Simulation summary

Compound & Symmetry & Theory & Remark & Result \\
\hline
beryllium scandium thorium oxide (Be3Sc2Th3O12) & Ia-3d & r2SCAN & - & total magnetic moment per formula unit 0.00 μB \\
silver tin fluoride (Ag3SnF7) & Cm & r2SCAN & - & magnetic moment 0.00 μB per formula unit \\
β-CeZnPO & - & r2SCAN & other calculations of this phase find no net moment & magnetic moment per formula unit 1.0 μB \\
Zn2GeSiN4 & Pc & r2SCAN+rVV10 & - & net moment 0.00 μB per formula unit \\
cesium manganese oxide (Cs3MnO3) & P21/c & r2SCAN & - & net moment 0.00 μB/formula unit \\
Mg2MoInO6 & R3 & r2SCAN & another spin order may be lower & net moment per formula unit 1.0 μB \\
hafnium niobium oxide (HfNb2O7) & Cm & r2SCAN+rVV10 & - & net moment 0.00 μB/formula unit \\
magnesium mercury cadmium sulfide (Mg2HgCdS4) & I-42m & HSE06 & - & magnetic moment 0.00 μB per formula unit \\
perovskite GdTiO3 & - & r2SCAN & - & magnetic moment per formula unit 6.0 μB \\
CsKNiAs2 & Pmma & r2SCAN & - & total spin moment 0.00 μB per formula unit \\
GeSb4Se4 & P-3m1 & r2SCAN+D4 & - & total spin moment 0.00 μB/formula unit \\
Na3Nb2O4 & R-3m & r2SCAN & - & total spin moment per formula unit 0.00 μB \\
double perovskite Ba2MnWO6 & Fm-3m & RPBE & other calculations of this phase find no net moment & total spin moment per formula unit 5.0 μB \\
bismuth tantalum oxide (Bi7Ta3O18) & C2/m & r2SCAN & - & magnetic moment per formula unit 0.00 μB \\
Sc4Co3In16 intermetallic & P4/mmm & r2SCAN & - & magnetic moment 0.00 μB per formula unit \\
TiAg intermetallic & Pmma & rMS-RPBEl & another spin order may be lower & total magnetic moment per formula unit 1.31 μB \\
GdOBr & P4/nmm & HSE06 & other calculations of this phase find no net moment & magnetic moment 7.00 μB/formula unit \\
neodymium iron rhodium boride (NdFeRh3B) & P6/mmm & r2SCAN & 4f moments left out & net magnetic moment 3.91 μB/formula unit \\
gallium hafnium nitride (Ga2Hf5N3) & R-3m & r2SCAN & - & net magnetic moment per formula unit 0.00 μB \\
Hg2Al4Po3Te5 & Pm & r2SCAN+rVV10 & - & magnetic moment 0.00 μB/formula unit \\
VNi2Be intermetallic & Fm-3m & r2SCAN & - & total spin moment 1.23 μB/formula unit \\
cesium manganese palladium chloride (Cs2MnPdCl6) & P4/mmm & r2SCAN+U & - & total spin moment 0.00 μB/formula unit \\
cementite (Fe3C) & - & r2SCANh & - & total magnetic moment 8.10 μB per formula unit \\
Ta3Pb intermetallic & Pm-3n & r2SCAN & - & magnetic moment per formula unit 0.00 μB \\
zirconium nitride (Zr5N2) & C2/c & r2SCAN & - & total magnetic moment 0.00 μB/formula unit \\
MnGa4 & Im-3m & r2SCAN & not the ground state & total magnetic moment 0.87 μB per formula unit \\
AgNi3In intermetallic & C2/m & PBEsol & - & net magnetic moment per formula unit 0.00 μB \\
molybdenum bromide (MoBr3) & Pm-3m & r2SCAN+U & - & magnetic moment 0.00 μB/formula unit \\
rubidium sodium barium fluoride (Rb2Na2BaF7) & C2/m & r2SCAN & - & net magnetic moment 1.00 μB/formula unit \\
BeP2O4F4 & I-4 & r2SCAN+rVV10 & - & net magnetic moment 0.00 μB/formula unit \\
Ti6ZnGa & Pm-3 & r2SCAN & - & magnetic moment 0.00 μB/formula unit \\
Sr6C & P-1 & r2SCAN & the magnetic order is undecided & total spin moment per formula unit 0.38 μB \\